First-principles data

Task: estimate the r2SCAN with HSE06 band edges result for an oxygen interstitial (O_i) in Ba4PtTi2O10 (Cmce) (in the growth regime where the defect forms most readily) (remark: further charges may be stable).
Answer: formation energy with Fermi level at valence band top (charge 0) 1.65 eV, formation energy with Fermi level at valence band top (charge -1) 4.01 eV and formation energy with Fermi level at valence band top (charge -2) 5.95 eV

Task: estimate the r2SCAN with HSE06 band edges result for N vacancy in YSi3N5 (P212121) (site 4a at 0.18 0.7 0.7, in the growth that favours it most) (remark: further charges may be stable).
Answer: formation energy with Fermi level at valence band top (charge +3) -3.76 eV, formation energy with Fermi level at valence band top (charge +2) -2.09 eV, formation energy with Fermi level at valence band top (charge +1) -1.32 eV, formation energy with Fermi level at valence band top (charge 0) 2.35 eV, formation energy with Fermi level at valence band top (charge -1) 5.93 eV and formation energy with Fermi level at valence band top (charge -2) 10.77 eV

Task: estimate the r2SCAN with HSE06 band edges result for Nd on Sn's site in gamma-Sn3N4 (site 8a at 0.12 0.12 0.12, in equilibrium with the phases into which the crystal would decompose).
Answer: formation energy with Fermi level at valence band top (charge +1) 2.58 eV, formation energy with Fermi level at valence band top (charge 0) 2.49 eV and formation energy with Fermi level at valence band top (charge -1) 2.56 eV

Q: What does r2SCAN with HSE06 band edges give for an aluminum dopant on a zinc site (Al_Zn) in Zn2SnSiP4 (I-4) (Wyckoff position 2a at (0, 0, 0), chemical potentials most favourable to the defect)?
A: The formation energy with Fermi level at valence band top (charge +1) is -0.74 eV and the formation energy with Fermi level at valence band top (charge 0) is 1.17 eV.

Task: estimate the r2SCAN+rVV10 with HSE06 band edges result for a fluorine dopant on a tellurium site (F_Te) in HgCdTe2 (P3m1) (Wyckoff position 1a at (0, 0, 0.37), chemical potentials most favourable to the defect) (remark: further charges may be stable).
Answer: formation energy with Fermi level at valence band top (charge +1) 0.93 eV and formation energy with Fermi level at valence band top (charge -1) 2.08 eV

Task: estimate the r2SCAN with HSE06 band edges result for a tin-on-sodium antisite (Sn_Na) in Na3Sn2ClF6 (R-3c) (Wyckoff position 6b at (0, 0, 0), most favourable chemical potential limit for the defect) (remark: further charges may be stable).
Answer: formation energy with Fermi level at valence band top (charge +1) -0.94 eV

Q: What does r2SCAN with HSE06 band edges give for an antimony dopant on a germanium site (Sb_Ge) in Ga2GeO5 (Cmcm) (in the growth regime where the defect forms most readily) (remark: further charges may be stable)?
A: The formation energy with Fermi level at valence band top (charge +1) is -2.69 eV and the formation energy with Fermi level at valence band top (charge -1) is 5.82 eV.

Task: estimate the r2SCAN with HSE06 band edges result for Al vacancy in Ti2Ni2AlBi (I-42d) (in the growth that favours it most).
Answer: formation energy with Fermi level at valence band top (charge +3) 2.70 eV, formation energy with Fermi level at valence band top (charge +2) 2.91 eV, formation energy with Fermi level at valence band top (charge +1) 3.21 eV, formation energy with Fermi level at valence band top (charge 0) 3.61 eV, formation energy with Fermi level at valence band top (charge -1) 4.31 eV and formation energy with Fermi level at valence band top (charge -2) 5.11 eV